DFT results

r2SCAN meta-GGA gives TaPdAu (space group Imm2) a ΔE_hull of 0.0 meV/atom, a cohesive energy per atom of 5.48 eV per atom, a D(EF) of 0.42 per eV per atom, a band-structure Sommerfeld coefficient γ_band of 2.97 mJ/(mol K²), a calculated density of 16.48 g/cm^3 and a formation energy with SOC of -0.343 eV per atom. r2SCAN meta-GGA predicts that tetragonal Nb6MoMn (space group I4/mmm) has a ΔE_hull of 45 meV/atom, a cohesive energy per atom of 5.93 eV per atom, a D(EF) of 0.95 per eV per atom, a band-structure Sommerfeld coefficient γ_band of 17.84 mJ/(mol K²) and a calculated density of 8.63 g/cm^3. r2SCAN+rVV10 gives orthorhombic Sn5PTe4 (space group Imm2) a ΔE_hull of 59 meV/atom, a cohesive energy per atom of 3.27 eV per atom, a D(EF) of 0.37 per eV per atom, a band-structure Sommerfeld coefficient γ_band of 8.6 mJ/(mol K²), a calculated density of 6.30 g/cm^3 and a formation energy with SOC of -0.171 eV per atom. PBEsol+DMFT gives a free-standing 2D crystal of rhombohedral Zr2VSe6 (space group R-3) (2-layer) an electronic specific heat coefficient of 61.632 mJ/(mol K²). PBEsol+DMFT predicts that tetragonal Co4Cu5 (space group I4/mmm) has an electronic specific heat coefficient of 172.53 mJ/(mol K²). PBEsol+DMFT gives Hf2TiCN (space group R3m) an electronic specific heat coefficient of 13.790 mJ/(mol K²). r2SCAN meta-GGA gives tetragonal Ni2AuIn (space group I-4m2) a ΔE_hull of 108 meV/atom, a cohesive energy per atom of 3.81 eV per atom, a D(EF) of 0.50 per eV per atom, a band-structure Sommerfeld coefficient γ_band of 4.76 mJ/(mol K²), a calculated density of 12.33 g/cm^3 and a formation energy with SOC of -0.048 eV per atom. r2SCAN meta-GGA gives Ru (space group Fm-3m) a ΔE_hull of 124 meV/atom, a cohesive energy per atom of 6.17 eV per atom, a D(EF) of 1.05 per eV per atom, a band-structure Sommerfeld coefficient γ_band of 2.48 mJ/(mol K²) and a calculated density of 12.38 g/cm^3. In experiments on Ru (A3, P63/mmc), the Sommerfeld coefficient is 2.8 mJ/(mol K²). In experiments on Ru (P63/mmc), the cohesive energy is 650.6 kJ/mol (sublimation enthalpy at 298 K). In experiments on Ru (hexagonal, P63/mmc), the density is 12.41 g/cm³ (293 K). PBEsol+DMFT predicts that cubic TiFe2In (space group Fm-3m) has an electronic specific heat coefficient of 26.408 mJ/(mol K²). r2SCAN meta-GGA gives Y2Pd5Cu5 (space group Pmmm) a ΔE_hull of 84 meV/atom, a cohesive energy per atom of 4.47 eV per atom, a D(EF) of 0.34 per eV per atom, a band-structure Sommerfeld coefficient γ_band of 9.6 mJ/(mol K²) and a calculated density of 8.81 g/cm^3. r2SCAN meta-GGA predicts that La4PtAg3 (space group Pmm2) has a ΔE_hull of 19 meV/atom, a cohesive energy per atom of 4.26 eV per atom, a D(EF) of 0.88 per eV per atom, a band-structure Sommerfeld coefficient γ_band of 16.56 mJ/(mol K²), a calculated density of 8.00 g/cm^3 and a formation energy with SOC of -0.506 eV per atom. r2SCAN+rVV10 predicts that silicon boron aluminum oxynitride glass (B/(Si+B+Al) = 0.33, Al/(Si+B+Al) = 0.1, N/(N+O) = 0.16) (remark: a learned potential made the glass; the cells have voids) has a vibrational entropy at 300 K of 1.56 k_B per atom and a vibrational zero-point energy of 113 meV/atom.